Computed values

Task: estimate the r2SCAN result for BiCuO(AsO4) in P-1.
Answer: formation energy relative to the convex hull 35 meV atom⁻¹, cohesive energy 4.14 eV/atom, ρ 6.45 g/cm^3 and formation energy with SOC -1.173 eV/atom

Q: What does r2SCAN give for monoclinic Tb2Te4O11 in #15 (remark: 4f levels left out)?
A: The formation energy relative to the convex hull is 0.0 meV atom⁻¹, the ρ is 6.71 g/cm^3 and the formation energy with SOC is -1.991 eV/atom.

Task: estimate the r2SCAN+rVV10 result for orthorhombic C8H4BrNO3 in #33.
Answer: formation energy relative to the convex hull 232 meV atom⁻¹, cohesive energy 5.40 eV/atom and ρ 2.14 g/cm^3

Task: estimate the r2SCAN+rVV10 result for monoclinic Rb3ScCr2Se6 in #12.
Answer: formation energy relative to the convex hull 19 meV atom⁻¹, cohesive energy 3.87 eV/atom and ρ 4.81 g/cm^3

Task: estimate the r2SCAN+rVV10 result for Cs2Mg2Te2Se in C2/m.
Answer: formation energy relative to the convex hull 18 meV atom⁻¹, cohesive energy 3.17 eV/atom, ρ 4.13 g/cm^3 and formation energy with SOC -1.325 eV/atom

Task: estimate the r2SCAN+rVV10 result for SrP4 in P21/c.
Answer: formation energy relative to the convex hull 81 meV atom⁻¹, cohesive energy 3.79 eV/atom and ρ 2.80 g/cm^3

Task: estimate the r2SCAN result for monoclinic rubidium carbodiimide in #12.
Answer: formation energy relative to the convex hull 0.0 meV atom⁻¹, cohesive energy 4.30 eV/atom and ρ 3.39 g/cm^3

Q: What does r2SCAN give for orthorhombic SmY3V4O16 in #21?
A: The formation energy relative to the convex hull is 1 meV atom⁻¹ and the ρ is 4.50 g/cm^3.

Q: What does r2SCAN give for monoclinic Na2BiSbO4 in #5?
A: The formation energy relative to the convex hull is 57 meV atom⁻¹, the cohesive energy is 3.84 eV/atom, the ρ is 5.92 g/cm^3 and the formation energy with SOC is -1.499 eV/atom.

Task: estimate the r2SCAN+rVV10 result for orthorhombic C5H9N2O8Tb in #20 (remark: 4f levels left out).
Answer: formation energy relative to the convex hull 127 meV atom⁻¹ and ρ 2.48 g/cm^3

Q: What does r2SCAN give for rhombohedral Li4In3RhO8 in #166?
A: The formation energy relative to the convex hull is 26 meV atom⁻¹, the cohesive energy is 4.40 eV/atom and the ρ is 5.97 g/cm^3.

Task: estimate the r2SCAN+U result for monoclinic TlCuScF6 in #5.
Answer: formation energy relative to the convex hull 52 meV atom⁻¹, ρ 4.60 g/cm^3 and formation energy with SOC -2.907 eV/atom

Task: estimate the r2SCAN result for orthorhombic magnesium germanium nitride in #33.
Answer: formation energy relative to the convex hull 0.0 meV atom⁻¹, cohesive energy 4.53 eV/atom and ρ 4.42 g/cm^3
Measurements on it find a density of 4.41 g/cm³ (X-ray density, X-ray powder diffraction).

Q: What does r2SCAN give for trigonal SrInIO6 in #163?
A: The formation energy relative to the convex hull is 0.0 meV atom⁻¹, the cohesive energy is 4.03 eV/atom, the ρ is 5.31 g/cm^3 and the formation energy with SOC is -1.519 eV/atom.

Q: What does r2SCAN+rVV10 give for SrTmAgSe3 in P21/m (remark: 4f levels left out)?
A: The formation energy relative to the convex hull is 1 meV atom⁻¹ and the ρ is 6.58 g/cm^3.

Task: estimate the r2SCAN result for hexagonal La3AgSnS7 in #173.
Answer: formation energy relative to the convex hull 0.0 meV atom⁻¹, cohesive energy 4.97 eV/atom, ρ 5.00 g/cm^3 and formation energy with SOC -1.755 eV/atom
Measurements on it find a density of 5.158 g/cm³ (hexagonal, calculated from lattice parameters).

Task: estimate the r2SCAN result for trigonal ZrSn2O6 in #162.
Answer: formation energy relative to the convex hull 99 meV atom⁻¹, cohesive energy 5.64 eV/atom, ρ 6.41 g/cm^3 and formation energy with SOC -2.389 eV/atom

Q: What does r2SCAN+U give for cubic Ba2CrTaO6 in #225?
A: The formation energy relative to the convex hull is 0.0 meV atom⁻¹, the ρ is 7.65 g/cm^3 and the formation energy with SOC is -3.175 eV/atom.

Q: What does r2SCAN+rVV10 give for orthorhombic Sr2ScInTe5 in #36?
A: The formation energy relative to the convex hull is 27 meV atom⁻¹, the cohesive energy is 3.99 eV/atom, the ρ is 5.46 g/cm^3 and the formation energy with SOC is -1.397 eV/atom.

Q: What does r2SCAN+rVV10 give for C10H12N2O6SZn in C2/c?
A: The formation energy relative to the convex hull is 180 meV atom⁻¹, the cohesive energy is 4.78 eV/atom and the ρ is 1.91 g/cm^3.

Task: estimate the r2SCAN+U result for tetragonal NiPtTeO6 in #102.
Answer: formation energy relative to the convex hull 0.0 meV atom⁻¹, ρ 8.13 g/cm^3 and formation energy with SOC -1.074 eV/atom

Task: estimate the r2SCAN result for open-framework silicon (Si24) in #63.
Answer: formation energy relative to the convex hull 110 meV atom⁻¹, cohesive energy 4.56 eV/atom and ρ 2.15 g/cm^3
Measurements on it find a density of 2.163 g/cm³ (Si24). Measurements on Si (diamond, Fd-3m) find a cohesive energy of 4.55 eV per atom.

Task: estimate the r2SCAN+U result for orthorhombic perovskite SrUO3.
Answer: formation energy relative to the convex hull 23 meV atom⁻¹ and ρ 7.69 g/cm^3
Measurements on SrUO3 (Pnma) find a density of 7.78 g/cm³ (perovskite, from unit-cell volume).

Task: estimate the r2SCAN result for triclinic Cd2P2O7·2H2O in #2.
Answer: formation energy relative to the convex hull 0.0 meV atom⁻¹, cohesive energy 4.32 eV/atom and ρ 4.03 g/cm^3